Calculated properties

## EuAgBi in P63mc
r2SCAN results
mass per unit volume: 9.27 g/cc
formation energy with respect to competing phases: -27 meV atom⁻¹
cohesive energy per atom: 3.14 eV per atom
density of states at the Fermi level: 0.09 per eV per atom

## MgGa$_2$ in P6/mmm
r2SCAN results
mass per unit volume: 5.02 g/cc
cohesive energy per atom: 2.55 eV per atom
density of states at the Fermi level: 0.307 per eV per atom

## Cs2RbLiS2 in P21/m
r2SCAN results
mass per unit volume: 3.46 g/cc
formation energy with respect to competing phases: 35 meV atom⁻¹
cohesive energy per atom: 2.87 eV per atom

## AuClF in P$\bar{1}$
r2SCAN+rVV10 results
mass per unit volume: 7.13 g/cc
formation energy with respect to competing phases: -25 meV atom⁻¹
cohesive energy per atom: 2.77 eV per atom

## Na$_5$NpO$_6$ in C2/m
PBE results
mass per unit volume: 4.60 g/cc
formation energy with respect to competing phases: -79 meV atom⁻¹
cohesive energy per atom: 4.54 eV per atom

## cubic Laves phase YCo$_2$
r2SCAN results
mass per unit volume: 7.44 g/cc
cohesive energy per atom: 4.61 eV per atom
density of states at the Fermi level: 1.05 per eV per atom

## ArAl2F6 in Fd-3m
PBE results
mass per unit volume: 2.90 g/cc
formation energy with respect to competing phases: 27 meV atom⁻¹
cohesive energy per atom: 4.64 eV per atom

## MnCrO$_3$ in P$\bar{1}$
r2SCAN+U results
mass per unit volume: 5.14 g/cc

## rubidium trichloromanganate in P6$_3$22
r2SCAN+U results
mass per unit volume: 2.50 g/cc
formation energy with respect to competing phases: 34 meV atom⁻¹
experiment: RbMnCl3 (hexagonal, hexagonal BaTiO3 type, P63/mmc): density = 3.107 g/cm³ (X-ray density)

## ScGaF$_6$ in Imma, no spin
r2SCAN results
mass per unit volume: 2.65 g/cc
cohesive energy per atom: 5.08 eV per atom

## Ca2RuH6 in Fm-3m
r2SCAN results
mass per unit volume: 3.35 g/cc
formation energy with respect to competing phases: -265 meV atom⁻¹
cohesive energy per atom: 3.43 eV per atom
experiment: density = 3.32 g/cm³ (fluorite-type metal lattice)

## TaOs in Pm$\bar{3}$m
PBE results
mass per unit volume: 19.02 g/cc
formation energy with respect to competing phases: 70 meV atom⁻¹
cohesive energy per atom: 8.47 eV per atom
density of states at the Fermi level: 1.27 per eV per atom

## LuZn$_3$ in Cmcm
r2SCAN results
mass per unit volume: 8.83 g/cc
cohesive energy per atom: 2.51 eV per atom
density of states at the Fermi level: 0.47 per eV per atom

## K$_2$Ni$_3$Te$_4$ in Fmmm
r2SCAN+rVV10 results
mass per unit volume: 5.24 g/cc
formation energy with respect to competing phases: 51 meV atom⁻¹
cohesive energy per atom: 3.45 eV per atom

## La$_2$LuFeO$_6$ in Cmc2$_1$
r2SCAN results
mass per unit volume: 6.82 g/cc
formation energy with respect to competing phases: 53 meV atom⁻¹
cohesive energy per atom: 6.62 eV per atom

## sodium metatantalate in R3m
r2SCAN results
mass per unit volume: 6.80 g/cc
formation energy with respect to competing phases: 23 meV atom⁻¹
cohesive energy per atom: 6.39 eV per atom
experiment: NaTaO3 (Pnma): density = 7.127 g/cm³ (single crystal)

## CuNb$_4$N$_5$ in P$\bar{6}$m2
r2SCAN results
mass per unit volume: 7.38 g/cc
formation energy with respect to competing phases: 192 meV atom⁻¹
cohesive energy per atom: 6.30 eV per atom
density of states at the Fermi level: 0.59 per eV per atom

## PbTi2O5 in Ima2
r2SCAN results
mass per unit volume: 6.14 g/cc
formation energy with respect to competing phases: 81 meV atom⁻¹
cohesive energy per atom: 6.06 eV per atom

## TlNO2 in P3121
PBEsol results
mass per unit volume: 6.50 g/cc
experiment: TlNO2 (Pm-3m): density = 5.7 g/cm³ (298 K)

## LiCa3N5 in R3m, no spin
PBE results
mass per unit volume: 2.61 g/cc
cohesive energy per atom: 4.23 eV per atom
density of states at the Fermi level: 0.59 per eV per atom

## TiAlN in I-4m2
r2SCAN results
mass per unit volume: 4.166 g/cc
avg. NN distance r$_{NN}$: 2.022 Å
cell length a: 4.171 Å
lattice parameter c: 8.145 Å
avg. NN distance at the Al site (3 neighbors): 2.071 Å

## Li3NbO4 in P63mc
PBEsol results
mass per unit volume: 3.33 g/cc

## YHf2NbO8 in Cm
r2SCAN results
mass per unit volume: 7.86 g/cc
cohesive energy per atom: 7.42 eV per atom

## TlZnMoO4(OH) in Pnma
r2SCAN results
mass per unit volume: 6.02 g/cc
formation energy with respect to competing phases: -9 meV atom⁻¹
cohesive energy per atom: 4.54 eV per atom

## ScTaReIr in F-43m
r2SCAN results
mass per unit volume: 15.43 g/cc
formation energy with respect to competing phases: 166 meV atom⁻¹
cohesive energy per atom: 7.31 eV per atom
density of states at the Fermi level: 0.10 per eV per atom

## Mo$_3$Ir in Pm$\bar{3}$n
PBE results
mass per unit volume: 12.84 g/cc
formation energy with respect to competing phases: 68 meV atom⁻¹
cohesive energy per atom: 6.67 eV per atom
density of states at the Fermi level: 1.27 per eV per atom

## hocartite (Ag$_2$FeSnS$_4$)
r2SCAN results
mass per unit volume: 4.71 g/cc
formation energy with respect to competing phases: 24 meV atom⁻¹
cohesive energy per atom: 3.57 eV per atom
experiment: density = 4.77 g/cm³ (hocartite, calculated for ideal formula, X-ray cell)

## CaPdCuAl$_3$ in P$\bar{6}$m2, no spin
r2SCAN+rVV10 results
mass per unit volume: 4.66 g/cc
cohesive energy per atom: 4.22 eV per atom
density of states at the Fermi level: 0.386 per eV per atom

## CsNaTiSe$_3$ in Cmcm
r2SCAN+rVV10 results
mass per unit volume: 4.10 g/cc
formation energy with respect to competing phases: 11 meV atom⁻¹
cohesive energy per atom: 3.91 eV per atom

## CsMnFeF6 in Imma
r2SCAN+U results
mass per unit volume: 3.98 g/cc

## Cs2CrF4 in P21/c
r2SCAN+U+rVV10 results
mass per unit volume: 4.41 g/cc
formation energy with respect to competing phases: 105 meV atom⁻¹

## WCr6Pt in Pm-3, no spin
r2SCAN results
mass per unit volume: 11.38 g/cc
cohesive energy per atom: 4.02 eV per atom
density of states at the Fermi level: 0.92 per eV per atom